Calculations on BaBi₄Cl₂O₆ (I4/mmm) with r2SCAN+rVV10 yield a states at the Fermi level of 0.078 per eV per atom.
With DFT-HSE06, we obtain for monoclinic BiO₃Sr a calculated band gap of 1.39 eV.
Calculations on cubic antiperovskite Ca₃OSn (-1.5% uniaxial deformation along [111]) with DFT-PBEsol (remark: doubtful) yield a lowest optical phonon at the zone centre (negative if imaginary) of 114.5 cm⁻¹.
With r2SCAN+U, we obtain for ilmenite cobalt titanate (T = 300 K) a lattice thermal conductivity (a) of 10 W/(m K), a lattice thermal conductivity (b) of 10 W/(m K) and a lattice thermal conductivity (c) of 9.8 W/(m K).
With HSE06 + SOC, we obtain for p-type carriers in lanthanum oxide (R3̄c) a Seebeck coefficient at 600 K (doping 1e+18 per cm³) of 801 μV/K, a Seebeck coefficient at 600 K (doping 1e+19 per cm³) of 602 μV/K, a Seebeck coefficient at 600 K (doping 1e+20 per cm³) of 404 μV/K and a Seebeck coefficient at 600 K (doping 1e+21 per cm³) of 209 μV/K.
Calculations on AlBaMg₂ (Cmcm) with DFT-r2SCAN yield a states at the Fermi level per eV per atom of its element (Ba 5d) of 0.96 and a states at the Fermi level per eV per atom of its element (Al 3p) of 0.85.
With the study of adsorption in BEEF-vdW (on RPBE's structures), we obtain for an AlHf₃O(010) slab (Cmcm) a spread of the adsorption energy of H over BEEF-vdW's ensemble of 0.08 eV.
Calculations on a vanadium atom occupying a Zn lattice site in lanthanum zinc titanate (P2₁/c) with DFT-HSE06 yield a transition level above valence band (+3/+2) of 1.37 eV, a transition level below conduction band (+3/+2) of 3.32 eV, a transition level above valence band (+2/+1) of 2.25 eV, a transition level below conduction band (+2/+1) of 2.44 eV, a transition level above valence band (+1/0) of 3.35 eV and a transition level below conduction band (+1/0) of 1.33 eV.
With DFT-r2SCAN, we obtain for Mg2GaBi (P4/mmm) a field gradient Vzz (Mg) of 0.07 ×10²¹ V/m², a field gradient's asymmetry (Mg) of 0.76, a quadrupole coupling size (Mg) of 0.346 MHz, a highest NQR line (Mg) of 0.095 MHz, a field gradient Vzz (Ga) of -5.20 ×10²¹ V/m² and a field gradient's asymmetry (Ga) of 0.00.
Calculations on Co₄Hf₂Si₄Zr (Immm) with DFT-r2SCAN yield a states at the Fermi level per eV per atom of its element (Hf 5d) of 0.28, a states at the Fermi level per eV per atom of its element (Zr 4d) of 0.68, a states at the Fermi level per eV per atom of its element (Co 3d) of 0.61 and a states at the Fermi level per eV per atom of its element (Si 3p) of 0.15.
Calculations on Ir₂MgSn₂ (Pmmn) with DFT-r2SCAN (remark: metallic, and in good metals electrons carry most of the heat) yield an electronic thermal conductivity by Wiedemann Franz at 300 K (PBEsol) of 30 W/(m K), a bulk over shear modulus of 2.43, a longitudinal sound speed of 4.36 km/s, a transverse sound speed of 2.25 km/s, a mean sound speed of 2.52 km/s, a Debye temperature of 282 K and a minimum lattice thermal conductivity of 0.70 W/(m K).
Calculations on AlCuRh₂ (P4/mmm) with DFT-r2SCAN (remark: doubtful: differences from other cells or methods may come from unequal k-meshes, smearings or other settings) yield a lowest optical phonon at the zone centre (negative if imaginary) of 99.95 cm⁻¹.